First-principles data

Within r2SCAN meta-GGA, Nb2MoOs [Fm-3m] is found to have a cell volume V (16 atoms) of 260.5 Å³ and a volume per atom of 16.28 Å³.
Ga₄PAs₃ [Amm2] was studied in WC, where its volume of the conventional unit cell (16 atoms) equals 358.1 Å³ and its volume per atom equals 22.38 Å³.
Within DFT-LDA, MgSiSe₃ [R-3] is found to have a volume of the conventional unit cell (hexagonal axes) of 624.1 Å³ and a number of formula units Z of 6.
ruthenium dioxide (RuO₂) [C2/m] was studied in vdW-DF-C09, where its cell volume V (Z = 6) equals 197.7 Å³ and its volume per atom equals 10.98 Å³.
RuSb₂Te [P-1] was studied in r²SCAN+rVV10, where its cell volume (Z = 4) equals 402.2 Å³ and its volume per atom equals 25.14 Å³.
Within LDA+U, NdCd [Pm-3m] (remark: doubtful: the run may have ended in a false, metastable or unconverged electronic or spin state) is found to have a unit-cell volume (2 atoms) of 57.46 Å³ and a volume per atom of 28.73 Å³.
Within MS2, Pb₂CaNAs [P4/mmm] is found to have a cell volume V of 114.0 Å³ and a number of atoms in the cell of 5.
zinc-blende mercury telluride was studied in DFT-LDA, where its volume of the conventional unit cell (8 atoms) equals 269.5 Å³.
Within PET-OMat-S (machine-learned potential), MgPd2Zn3 [P6/mmm] is found to have a volume of the unit cell of 99.58 Å³ and a number of formula units Z of 1.
Pt₂Ag [P-3m1] was studied in MACE-MPA-0 (machine-learned potential), where its unit cell volume equals 48.68 Å³, its number of formula units Z equals 1 and its volume per atom equals 16.23 Å³.
BiSbSTe₂ [R3m] was studied in revPBE+D3, where its conventional cell volume (hexagonal axes) equals 466.5 Å³ and its number of formula units Z equals 3.
Within DFT (PBEsol), Pd₃PtGe₂ [C2/c] (remark: doubtful: it relaxed to a cell whose proportions differ from the given one's by over 8%) is found to have a volume of the unit cell (24 atoms) of 369.0 Å³.
SrGa₂SiSe₆ [P1] was studied in DFT (PBE), where its unit cell volume (Z = 1) equals 276.4 Å³.
Within r2SCAN meta-GGA, Hf5MnRu4 [P4/mmm] is found to have a unit cell volume of 165.9 Å³ and a number of atoms in the cell of 10.
Within DFT-LDA, cubic lead hafnate [Pm-3m] is found to have a cell volume of 68.06 Å³ and a number of atoms in the cell of 5.
hexagonal perovskite Ba₅Ta₄O₁₅ was studied in DFT (PBEsol), where its unit-cell volume (Z = 1) equals 338.8 Å³.